W4Se5STe2 (space group P1) was studied in rVV10 (remark: doubtful: it relaxed to a cell whose proportions differ from the given one's by over 8%), where its volume of the conventional unit cell equals 269.2 Å³ and its number of formula units Z equals 1.